Simulation summary

Crystal; Space group; Theory; Cell volume V (16 atoms) [Å³]
silver cadmium zirconium sulfide Ag2CdZrS4; I-42m, tetragonal; PET-MAD-S 1.6 (machine-learned potential); 393.3